Computed values

| formula | symmetry | method | result |
|---|---|---|---|
| In3Sc2BN6 | Cm, no. 8 | PET-OMat-S (machine-learned potential) | unit cell volume (24 atoms) 310.6 Å³ |
| intermetallic Nb2Zn3Ga3 | Fmmm, no. 69 | r2SCAN meta-GGA | cell volume V (32 atoms) 483.2 Å³; volume per atom 15.10 Å³ |
| quadruple perovskite CaCu3Mn4O12 | Im-3 | r2SCAN meta-GGA | volume of the conventional unit cell 370.4 Å³; number of formula units Z 2 |
| intermetallic Co4Pt5 | I4/mmm, no. 139 | r2SCAN meta-GGA | unit cell volume (18 atoms) 245.2 Å³ |